Crystal & Symmetry & System & Functional & Remark & Result \\
\hline
Sc2N & P63mc & +1.2% biaxial strain in the (11-20) plane & DFT-HSE06 & without LO-TO splitting & top optical phonon 461 cm⁻¹ \\
NbRh3Zn2 & Cmmm & - & DFT-r2SCAN & - & volume 14.2 Å³ per atom \\
Y2NiMnO6 (YNMO) & P21/c & - & r²SCAN+U & - & calculated least direct gap 2.34 eV \\
LaRh(010)/Au(100) & - & - & r²SCAN+rVV10 & - & work of separation 2.63 J/m²; shortest distance across 3.05 Å; contact potential -2.25 eV \\